{"formula": "Ca1 Zn1", "sg": "#63", "xc": "r²SCAN", "energy above hull [meV/atom]": 0.0, "cohesive energy [eV/atom]": 2.03, "states at Fermi level [per eV per atom]": 0.75, "unenhanced Sommerfeld coefficient [mJ/(mol K²)]": 3.54, "density [g/cm³]": 3.35, "experimental value": "density = 3.23 g/cm³ (CrB type, X-ray density, X-ray diffraction)"}
{"formula": "Ni2RhCu6", "sg": "P-6m2", "xc": "r²SCAN", "energy above hull [meV/atom]": 95, "cohesive energy [eV/atom]": 4.14, "states at Fermi level [per eV per atom]": 0.54, "unenhanced Sommerfeld coefficient [mJ/(mol K²)]": 11.34, "density [g/cm³]": 9.46}